DFT results

Crystal	Symmetry	Method	Remark	Result
Sc₂ZrNiCu₂Ga₃	Amm2, No. 38	PET-OMat-S (machine-learned potential)	doubtful: it relaxed to a cell whose proportions differ from the given one's by over 8%	cell volume (Z = 2) 292.4 Å³
Sr₃ZrSn₂O₉	Cmmm, No. 65	rigid-ion Morse (force field)	-	conventional cell volume 413.4 Å³; number of formula units Z 2
antifluorite Li₂Se	-	MACE-MPA-0 (machine-learned potential)	-	conventional cell volume (12 atoms) 221.4 Å³
ordered In₀.₅Al₀.₅P	P1, No. 1	r²SCANh	-	unit cell volume (12 atoms) 274.0 Å³; volume per atom 22.83 Å³
Bi₂SF₄	R3m, No. 160	r²SCAN+rVV10	-	unit-cell volume (hexagonal axes, 21 atoms) 323.6 Å³; volume per atom 15.41 Å³
HfZr₂S₂Se₄	P3m1, No. 156	HSE06+D3(BJ)	-	unit cell volume 206.4 Å³; number of atoms in the cell 9
ordered Mg₀.₅Cd₀.₅S	R3m, No. 160	PET-MAD-S 1.6 (machine-learned potential)	-	cell volume V (hexagonal axes, 12 atoms) 287.9 Å³; volume per atom 24.00 Å³
chalcopyrite ZnSnAs₂	-	PET-OMAD-S (machine-learned potential)	-	unit cell volume (16 atoms) 401.0 Å³; volume per atom 25.06 Å³